Simulation summary

Within the Boltzmann equation for a metal (r2SCAN, scaled by Ziman's formula, with PBEsol's spin-orbit correction), Sc4Sb3Se (Cmmm, #65) is found to have a phonon-limited resistivity at 77 K by Ziman's formula in r2SCAN, with any correction for spin-orbit coupling of 3.07 μΩ cm. Sc2SbS (Pnma, #62) was studied in the Boltzmann equation for a metal (r2SCAN, scaled by Ziman's formula, with PBEsol's spin-orbit correction), where its phonon-limited resistivity at 77 K by Ziman's formula in r2SCAN, with any correction for spin-orbit coupling equals 5.11 μΩ cm. Mg3Ta3Au4 (P4/mmm, #123) (spin-orbit: if heavy) was studied in the Boltzmann equation for a metal (r2SCAN, scaled by Ziman's formula, with PBEsol's spin-orbit correction), where its phonon-limited resistivity at 77 K by Ziman's formula in r2SCAN, with any correction for spin-orbit coupling equals 5.55 μΩ cm. Within the Boltzmann equation for a metal (r2SCAN, scaled by Ziman's formula, with PBEsol's spin-orbit correction), Ag2CuAsTe4 (I-42m, #121) is found to have a phonon-limited resistivity at 77 K by Ziman's formula in r2SCAN, with any correction for spin-orbit coupling of 37.24 μΩ cm. Within the Boltzmann equation for a metal (r2SCAN, scaled by Ziman's formula, with PBEsol's spin-orbit correction), Hf6IrSb2 (P-62m) is found to have a phonon-limited resistivity at 77 K by Ziman's formula in r2SCAN, with any correction for spin-orbit coupling of 10.62 μΩ cm. Within the Boltzmann equation for a metal (r2SCAN, scaled by Ziman's formula, with PBEsol's spin-orbit correction), Cu3SI2 (Imm2) is found to have a phonon-limited resistivity at 77 K by Ziman's formula in r2SCAN, with any correction for spin-orbit coupling of 13.83 μΩ cm.